Simulation summary

tetragonal Y4RuPt3 [P4/mmm] by DFT-r2SCAN → Vzz at the Ru nucleus 4.05 ×10²¹ V/m², ruthenium electric field gradient (EFG) asymmetry parameter 0.00, magnitude of the Ru quadrupole coupling constant 45.1 MHz, highest Ru NQR frequency 13.5 MHz